DFT results

## Na2Li2PbSb2 in No. 166
PBEsol results
elastic constant C13: 15.39 GPa
elastic constant C33: 52.43 GPa
elastic constant C44: 17.92 GPa
Poisson's ratio (Hill average): 0.223
longitudinal speed of sound in a polycrystal: 3.399 km/s
transverse speed of sound in a polycrystal: 2.029 km/s

## Au2PdIn in No. 139
PBEsol results
elastic constant C13: 130.4 GPa
elastic constant C33: 166.2 GPa
elastic constant C44: 25.67 GPa
Drude plasma energy (mean over directions): 7.460 eV
Drude plasma energy (in the basal plane): 7.522 eV
Drude plasma energy (along c): 7.334 eV

## Zr3Co8In in No. 156
PBEsol results
elastic constant C13: 121.7 GPa
elastic constant C33: 299.4 GPa
elastic constant C44: 67.92 GPa
largest spin moment on one atom: 0.763 μB
Poisson's ratio (Hill average): 0.319

## MgZr2Sn in I4/mmm
PBEsol results
elastic constant C13: 71.65 GPa
elastic constant C33: 137.4 GPa
elastic constant C44: 81.88 GPa
Drude plasma energy (mean over directions): 3.939 eV
Drude plasma energy (in the basal plane): 4.555 eV
Drude plasma energy (along c): 2.248 eV

## hR3-calcium disilicide
LDA results
elastic constant C13: 26.72 GPa
elastic constant C33: 146.8 GPa
elastic constant C44: 49.71 GPa
Poisson's ratio (Hill average): 0.203
longitudinal speed of sound in a polycrystal: 7.378 km/s
transverse speed of sound in a polycrystal: 4.503 km/s

## NbIr2Co in No. 123
r2SCAN results
elastic constant C13: 222.7 GPa
elastic constant C33: 485.3 GPa
elastic constant C44: 216.2 GPa
Poisson's ratio (Hill average): 0.251
longitudinal speed of sound in a polycrystal: 5.875 km/s
transverse speed of sound in a polycrystal: 3.389 km/s

## Sc2SiGeTe6 in No. 146
rVV10 results
elastic constant C13: 13.37 GPa
elastic constant C33: 33.72 GPa
elastic constant C44: 10.67 GPa
Poisson's ratio (Hill average): 0.253

## Cs2Sn2O3 in No. 166
GAM results
elastic constant C13: 4.61 GPa
elastic constant C33: 22.69 GPa
elastic constant C44: 8.86 GPa
Poisson's ratio (Hill average): 0.200
longitudinal speed of sound in a polycrystal: 3.001 km/s
transverse speed of sound in a polycrystal: 1.838 km/s

## Fe4ZnGaN2 in No. 187
PBEsol results
remark: doubtful: it relaxed to a cell whose proportions differ from the given one's by over 8%
elastic constant C13: 128.8 GPa
elastic constant C33: 305.3 GPa
elastic constant C44: 76.45 GPa
largest spin moment on one atom: 0.730 μB
Poisson's ratio (Hill average): 0.310
longitudinal speed of sound in a polycrystal: 6.198 km/s

## BeScAlSe4 in No. 82
BEEF-vdW results
elastic constant C13: 32.82 GPa
elastic constant C33: 48.54 GPa
elastic constant C44: 24.09 GPa
Poisson's ratio (Hill average): 0.315
longitudinal speed of sound in a polycrystal: 4.035 km/s
transverse speed of sound in a polycrystal: 2.099 km/s

## ScAgPdIn in No. 216
HSE06 results
elastic constant C13: 97.76 GPa
elastic constant C33: 129.5 GPa
elastic constant C44: 62.61 GPa
Poisson's ratio (Hill average): 0.349

## MnFe6Ge6 in No. 191
PBEsol results
elastic constant C13: 102.0 GPa
elastic constant C33: 336.4 GPa
elastic constant C44: 68.11 GPa
largest spin moment on one atom: 3.637 μB
Poisson's ratio (Hill average): 0.300
longitudinal speed of sound in a polycrystal: 5.888 km/s

## MgTl2SiSe4 in No. 121
PBEsol results
elastic constant C13: 18.54 GPa
elastic constant C33: 79.95 GPa
elastic constant C44: 11.02 GPa
Poisson's ratio (Hill average): 0.316
longitudinal speed of sound in a polycrystal: 2.786 km/s
transverse speed of sound in a polycrystal: 1.446 km/s

## AgCu2Ga in No. 123
PBEsol results
elastic constant C13: 130.9 GPa
elastic constant C33: 149.6 GPa
elastic constant C44: 73.44 GPa
Poisson's ratio (Hill average): 0.378
longitudinal speed of sound in a polycrystal: 4.426 km/s
transverse speed of sound in a polycrystal: 1.962 km/s